We ran PBEsol on HSE06 bands on holes in rutile GeO2 (space group P42/mnm) and found that its a-axis drift mobility (300 K) is 39 cm²/(V s) and its drift mobility μc along c at room temperature is 35 cm²/(V s).